Calculated properties

When the sodium indium gallium sulfide Na4In3GaS8 (No. 166) is calculated with DFT-r2SCAN, the n(S 3p) per atom summed over filled states is 4.8 and the centroid of the occupied S 3p PDOS (E_VBM = 0) is -1.74 eV.